r2SCAN+rVV10 predicts that the triarsenic acid (01-1) surface (space group P-1) (top layer half a plane of H, then H and O) has a specific surface energy of 0.28 J/m2.
r²SCAN predicts that the (20-21) surface of ScHf3Zr2 (space group P-62m) has a specific surface energy of 1.99 J/m2.